DFT results

Formula & Symmetry & Case & Method & Remark & Result \\
\hline
corundum-type Mg4Ta2O9 & P-3c1 & - & DD-r2SCANH with spin-orbit coupling & - & theoretical bandgap energy 7.3 eV \\
CeMnInCl$_{6}$ & No. 163 & - & r2SCAN+U+rVV10 & - & density of states effective mass for electrons 34 m0; conduction band effective density of states N$_{c}$ at 300 K 5e+21 cm⁻³; energy offset of the next same-spin conduction band 0.00 eV; ΔE from CBM to opposite-spin CBM 0.79 eV; hole density-of-states effective mass 25 m0; 300 K effective density of valence-band states N$_{V}$ 3.1e+21 cm⁻³ \\
eriochalcite (H$_{4}$CuO$_{2}$Cl$_{2}$) & - & at 7.5 GPa & r2SCAN+rVV10 & doubtful & reciprocal of the direction-averaged inverse hole effective mass 2.731 m0 \\
CaTi$_{2}$WO$_{8}$ & No. 12 & - & r2SCAN & - & C11 118 GPa; C12 60.6 GPa; C13 -11.5 GPa; C22 387 GPa; C23 164 GPa; C33 281 GPa \\
RbPdPuTe$_{3}$ & No. 11 & - & r2SCAN+rVV10 & - & magnetization M 0.0 Bohr magnetons per atom \\
Ba2Ga6O11 & Pnnm & - & r2SCAN & - & mean atoms-in-molecules (AIM) basin volume for Ba 24.6 Å³; mean atoms-in-molecules (AIM) basin volume for Ga 8.2 Å³; mean atoms-in-molecules (AIM) basin volume for O 14.5 Å³ \\
GdYN$_{2}$ & No. 166 & - & r2SCAN & - & net magnetization 1.36 T \\
SrTaNO$_{2}$ & No. 99 & - & RPA@r2SCAN & - & ΔE$_{f}$ -2.6 eV atom⁻¹ \\